Calculated properties

MoAl₆Sr₄O₁₆ in I4̄m2
functional: r2SCAN
unit cell volume: 849.4 Å³
number of formula units Z: 2

CrNb21O17 in P4/mmm
functional: r2SCAN
cell volume V: 514.8 Å³
number of atoms in the cell: 39

WVCP in R3m
functional: PBE
conventional cell volume (hexagonal axes): 146.4 Å³
number of atoms in the cell: 12

Cu₂RhSc in P4mm
functional: r2SCAN
cell volume V: 114.1 Å³
number of atoms in the cell: 8

IrVO₄ in Cmmm
functional: PBEsol
volume of the unit cell (Z = 2): 121.4 Å³

CrInO₃ in Pnma
functional: r2SCAN+rVV10
unit-cell volume (20 atoms): 207.8 Å³

C₂H₆OSe in P1̄
functional: r2SCAN+rVV10
volume of the conventional unit cell: 188.8 Å³
number of atoms in the cell: 20

ZnHgBe₂Te₂Se₂ in Cm
functional: r2SCAN
unit cell volume (32 atoms): 774.9 Å³
volume per atom: 24.21 Å³

AuCuS in Cmme
functional: r2SCAN
unit cell volume (Z = 4): 264.4 Å³

InNb₃ in Pm3̄n
functional: PBE
volume of the unit cell (Z = 2): 150.9 Å³
volume per atom: 18.86 Å³

AlAg₈ in I4/mmm
functional: PBEsol
unit cell volume: 296.0 Å³
number of formula units Z: 2
volume per atom: 16.44 Å³

C₁₄H₉Cu₂N₅S₂ in P2₁
functional: r2SCAN+rVV10
unit cell volume: 688.6 Å³
number of formula units Z: 2

GaRu₂Ge in Fm3̄m
functional: r2SCAN
unit cell volume (Z = 4): 215.8 Å³

LaAgCs₂Cl₆ in Fm3̄m
functional: r2SCAN+rVV10
unit cell volume: 1288 Å³
number of formula units Z: 4
volume per atom: 32.20 Å³

TaTl₂KSe₄ in I4̄2m
functional: PBEsol
unit cell volume: 484.5 Å³
number of atoms in the cell: 16

delafossite TaAgN₂
functional: PET-MAD-S 1.6 (machine-learned potential)
volume of the unit cell (hexagonal axes): 161.5 Å³
number of atoms in the cell: 12